{"formula": "Tb₂PBr₂", "sg": "P-3m1", "xc": "r²SCAN", "unit-cell volume (5 atoms) [Å³]": 141.1}
{"formula": "Cd₂Si₂As₃N", "sg": "C2", "xc": "r²SCAN", "unit cell volume (Z = 2) [Å³]": 325.5}
{"formula": "NbPd₂", "sg": "Immm", "xc": "r²SCAN", "unit cell volume (6 atoms) [Å³]": 93.48}
{"formula": "MgScPtRh", "sg": "F-43m", "xc": "r2SCAN-L", "unit cell volume [Å³]": 259.3, "number of formula units Z": 4}